Simulation summary

- zincblende zinc selenide (F-43m, No. 216), pair made of an indium-on-zinc substitution and a zinc vacancy: DFT-HSE06 (remark: the host may rearrange around In_Zn–v_Zn(+1)) (+1/0) donor level above the valence band 0.30 eV, (+1/0) donor level below the conduction band 2.12 eV
- intermetallic MnCoRuSn (F-43m, No. 216): DFT-r2SCAN (remark: metallic, and in good metals electrons carry most of the heat) B/G 2.01, longitudinal wave velocity 5.40 km/s, vt 2.95 km/s, average sound velocity 3.29 km/s, Debye temperature θD 402 K, κph,min 1.1 W m⁻¹ K⁻¹
- praseodymium cobalt silicide (PrCoSi) (P4/nmm, No. 129): DFT-r2SCAN ratio of absorption cross-section to particle volume for a small sphere suspended in water at wavelengths of 400 to 700 nm 16 μm²/μm³, ratio of absorption cross-section to particle volume for a small sphere suspended in water at wavelengths of 700 to 1350 nm 5.8 μm²/μm³
- intermetallic Fe5Ni2 (I4/mmm, No. 139): DFT-r2SCAN ρ 8.12 g/cc, ΔE vs. competing phases 45 meV atom⁻¹, E_coh per atom 4.69 eV/atom, D(EF) 1.10 per eV per atom
- AlCuLaSrO5 (Pbcm, No. 57): DFT-r2SCAN (remark: has imaginary modes) frequency of the most unstable phonon mode -22 1/cm, max. phonon frequency 920 1/cm
- intermetallic EuMgPd (Pnma, No. 62): DFT-PBEsol ρ(300 K) 17.0 μΩ-cm
- Zn2SeS (R3m, No. 160): r²SCAN shifted to the HSE06 gap calculated absorption onset relative to the band gap 0.07 eV, photon energy hν at the 10 per micron onset of direct absorption 4.10 eV, direct-transition absorption coefficient α(589 nm) 0.00 per μm, ideal PCE at 0.5 μm absorber thickness (direct transitions only) 8.6 %
- PuCeH2I4 (P-6m2, No. 187): r²SCAN+rVV10 CBM effective mass 12.00 m_e
- Ga4CdAs4Se (R3m, No. 160): DFT-r2SCAN (remark: signs depend on the cell's orientation) ionic part of the EO coefficient r33 1.29 pm/V, ionic part of the EO coefficient r22 -1.03 pm/V, ionic part of the EO coefficient r51 -0.48 pm/V, ionic part of the EO coefficient r13 -0.53 pm/V
- strontium zinc fluoride (SrZn2F7) (Cmmm, No. 65): DFT-r2SCAN Js 0.095 T, spin polarization P at the Fermi energy -100 %
- barium tin telluride (BaSn2Te3) (C2/c, No. 15): r²SCAN+rVV10 hydrostatic pressure coefficient of the energy gap -139 meV/GPa, calculated hydrostatic deformation potential of the gap (dE_g/dlnV) 4.10 eV, calculated derivative of the smallest direct gap with respect to ln V 3.90 eV, hydrostatic bulk modulus 29.5 GPa
- AgTaO7Se2 (Cmcm, No. 63): r²SCAN+rVV10 Se–O nearest-neighbor distance 1.66 Å, Ta–O nearest-neighbor distance 1.93 Å, Ag–O nearest-neighbor distance 2.42 Å